Calculated properties

Y5AsTe4 [I4/mmm, #139]; r²SCAN+rVV10; cell volume: 561.6 Å³; number of atoms in the cell: 20
KB3N3F [P-6, #174]; r2SCAN; volume of the unit cell: 104.5 Å³; number of atoms in the cell: 8
Ba2GaSb2 [Cmc21, #36]; r2SCAN; unit cell volume: 773.7 Å³; number of formula units Z: 4; volume per atom: 38.69 Å³
Y3Rh2Ir [P4/mmm, #123]; r2SCAN; cell volume V (6 atoms): 119.7 Å³
TiO2 [P3121, #152]; Buckingham (force field); unit cell volume (Z = 3): 192.6 Å³; volume per atom: 21.40 Å³
Ca2Pd(PO4)2 [C2/m, #12]; r2SCAN; unit-cell volume: 341.9 Å³; number of formula units Z: 2
DyNiSi2 [Cmcm]; r2SCAN; volume of the unit cell (16 atoms): 256.3 Å³; volume per atom: 16.02 Å³
Rb2MnBr6 [Fm-3m]; r²SCAN+U+rVV10; volume of the unit cell: 1091 Å³; number of atoms in the cell: 36; volume per atom: 30.31 Å³
Th2NiN [Cmcm]; LDA; unit cell volume (Z = 4): 296.5 Å³
CuSc2SbO6 [R3, #146]; r2SCAN; volume of the unit cell (hexagonal axes): 359.1 Å³; number of formula units Z: 3
LiSbSe2 [P4/nmm, #129]; PBE+D3(BJ); conventional cell volume (8 atoms): 184.0 Å³; volume per atom: 23.00 Å³
KRhO2 [P-3m1, #164]; r2SCAN; cell volume V: 51.42 Å³; number of atoms in the cell: 4; volume per atom: 12.85 Å³
Ga3AlPAs3 [R3m, #160]; r²SCAN+rVV10; unit-cell volume (hexagonal axes, 24 atoms): 526.5 Å³; volume per atom: 21.94 Å³
Ga5Al3N7As [P3m1, #156]; r2SCAN; unit cell volume (Z = 1): 194.8 Å³
LaErCu2Si2 [P-3m1, #164]; PBEsol; volume of the unit cell (6 atoms): 114.8 Å³; volume per atom: 19.13 Å³
In3GaP3Sb [Cm]; r2SCAN; cell volume (16 atoms): 422.2 Å³